Simulation summary

With r2SCAN + SOC, we obtain for AsSe2 in C2/m (remark: The undoped crystal's own electrons and holes change the coefficient by 10 μV/K or more up to 10¹⁹ per cm³ at 900 K, and the second set's often at heavier doping and lower temperature too. Those values hang on the gap, and on giving electrons and holes the same relaxation time. r2SCAN usually makes a gap too narrow. HSE06 gives these bands a gap of 1.08 eV) a undoped conductivity over relaxation time (600 K) of 0.0083 ×10¹⁸ per Ω m s and a undoped conductivity over relaxation time (900 K) of 0.16 ×10¹⁸ per Ω m s.
With HSE06 + SOC, we obtain for AgInHfS4 in Imma a undoped conductivity over relaxation time (900 K) of 0.00044 ×10¹⁸ per Ω m s.
Calculations on K2UO4 (potassium uranate) in No. 139 with r2SCAN + SOC yield a undoped conductivity over relaxation time (a, 900 K) of 0.00061 ×10¹⁸ per Ω m s and a undoped conductivity over relaxation time (c, 900 K) of 3.8e-06 ×10¹⁸ per Ω m s.
Calculations on ZnSc2S4 in No. 227 with r2SCAN + SOC (remark: The undoped crystal's own electrons and holes change the coefficient by 10 μV/K or more up to 10¹⁸ per cm³ at 900 K, and the second set's often at heavier doping and lower temperature too. Those values hang on the gap, and on giving electrons and holes the same relaxation time. r2SCAN usually makes a gap too narrow. HSE06 gives these bands a gap of 1.53 eV) yield a undoped conductivity over relaxation time (600 K) of 0.00070 ×10¹⁸ per Ω m s and a undoped conductivity over relaxation time (900 K) of 0.024 ×10¹⁸ per Ω m s.
Calculations on Cu2MgSiSe2S2 in No. 42 with r2SCAN + SOC yield a undoped conductivity over relaxation time (900 K) of 0.00026 ×10¹⁸ per Ω m s.
With r2SCAN + SOC, we obtain for YWB4 in No. 55 (remark: The undoped crystal's own electrons and holes change the coefficient by 10 μV/K or more up to 10¹⁸ per cm³ at 300 K, up to 10¹⁹ at 600 K and up to 10²⁰ at 900 K, and the second set's often at heavier doping and lower temperature too. Those values, of which some even have their sign reversed, hang on the gap, and on giving electrons and holes the same relaxation time. r2SCAN usually makes a gap too narrow. HSE06 gives these bands a gap of 0.44 eV) a undoped conductivity over relaxation time (a, 300 K) of 0.014 ×10¹⁸ per Ω m s, a undoped conductivity over relaxation time (a, 600 K) of 0.67 ×10¹⁸ per Ω m s, a undoped conductivity over relaxation time (a, 900 K) of 3.2 ×10¹⁸ per Ω m s, a undoped conductivity over relaxation time (b, 300 K) of 0.0073 ×10¹⁸ per Ω m s, a undoped conductivity over relaxation time (b, 600 K) of 0.37 ×10¹⁸ per Ω m s and a undoped conductivity over relaxation time (b, 900 K) of 1.9 ×10¹⁸ per Ω m s.
Calculations on MgCu4Sn in No. 216 with r2SCAN + SOC (remark: The undoped crystal's own electrons and holes change the coefficient by 10 μV/K or more up to 10²¹ per cm³ at 300 K, up to 10²¹ at 600 K and up to 10²¹ at 900 K, and the second set's often at heavier doping and lower temperature too. Those values hang on the overlap, and on giving electrons and holes the same relaxation time. r2SCAN can close a real gap. HSE06 gives these bands no gap) yield a undoped conductivity over relaxation time (300 K) of 370 ×10¹⁸ per Ω m s, a undoped conductivity over relaxation time (600 K) of 370 ×10¹⁸ per Ω m s and a undoped conductivity over relaxation time (900 K) of 380 ×10¹⁸ per Ω m s.
With r2SCAN + SOC, we obtain for SrAg2Se2 in No. 164 (remark: The undoped crystal's own electrons and holes change the coefficient by 10 μV/K or more up to 10¹⁸ per cm³ at 900 K, and the second set's often at heavier doping and lower temperature too. Those values hang on the gap, and on giving electrons and holes the same relaxation time. r2SCAN usually makes a gap too narrow. HSE06 gives these bands a gap of 1.39 eV) a undoped conductivity over relaxation time (600 K) of 0.00038 ×10¹⁸ per Ω m s and a undoped conductivity over relaxation time (900 K) of 0.016 ×10¹⁸ per Ω m s.
Calculations on ordered Hg0.5Cd0.5Te in No. 8 with r2SCAN + SOC (remark: The undoped crystal's own electrons and holes change the coefficient by 10 μV/K or more up to 10¹⁸ per cm³ at 300 K, up to 10¹⁹ at 600 K and up to 10²⁰ at 900 K, and the second set's often at heavier doping and lower temperature too. Those values, of which some even have their sign reversed, hang on the gap, and on giving electrons and holes the same relaxation time. r2SCAN usually makes a gap too narrow. HSE06 gives these bands a gap of 0.45 eV) yield a undoped conductivity over relaxation time (300 K) of 0.093 ×10¹⁸ per Ω m s, a undoped conductivity over relaxation time (600 K) of 0.57 ×10¹⁸ per Ω m s and a undoped conductivity over relaxation time (900 K) of 1.3 ×10¹⁸ per Ω m s.
With r2SCAN + SOC, we obtain for TaIrSi in No. 62 (remark: The undoped crystal's own electrons and holes change the coefficient by 10 μV/K or more up to 10²¹ per cm³ at 300 K, up to 10²¹ at 600 K and up to 10²¹ at 900 K, and the second set's often at heavier doping and lower temperature too. Those values, of which some even have their sign reversed, hang on the overlap, and on giving electrons and holes the same relaxation time. HSE06 gives these bands no gap) a undoped conductivity over relaxation time (a, 300 K) of 61 ×10¹⁸ per Ω m s, a undoped conductivity over relaxation time (a, 600 K) of 59 ×10¹⁸ per Ω m s, a undoped conductivity over relaxation time (a, 900 K) of 59 ×10¹⁸ per Ω m s, a undoped conductivity over relaxation time (b, 300 K) of 78 ×10¹⁸ per Ω m s, a undoped conductivity over relaxation time (b, 600 K) of 80 ×10¹⁸ per Ω m s and a undoped conductivity over relaxation time (b, 900 K) of 85 ×10¹⁸ per Ω m s.
Calculations on AgAuTeSe3 in No. 11 with HSE06 + SOC yield a undoped conductivity over relaxation time (third, 300 K) of 0.0038 ×10¹⁸ per Ω m s, a undoped conductivity over relaxation time (third, 600 K) of 0.17 ×10¹⁸ per Ω m s and a undoped conductivity over relaxation time (third, 900 K) of 0.80 ×10¹⁸ per Ω m s.
Calculations on Bi3Te2S in P-3m1 with r2SCAN + SOC (remark: The undoped crystal's own electrons and holes change the coefficient by 10 μV/K or more up to 10¹⁹ per cm³ at 300 K, up to 10²⁰ at 600 K and up to 10²⁰ at 900 K, and the second set's often at heavier doping and lower temperature too. Those values hang on the gap, and on giving electrons and holes the same relaxation time. r2SCAN usually makes a gap too narrow. HSE06 gives these bands a gap of 0.04 eV) yield a undoped conductivity over relaxation time (a, 300 K) of 3.0 ×10¹⁸ per Ω m s, a undoped conductivity over relaxation time (a, 600 K) of 8.4 ×10¹⁸ per Ω m s and a undoped conductivity over relaxation time (a, 900 K) of 13 ×10¹⁸ per Ω m s.